Simulation summary

1. LiK3Br4 [#221]: DFT-PBE volume of the unit cell 276.6 Å³, number of formula units Z 1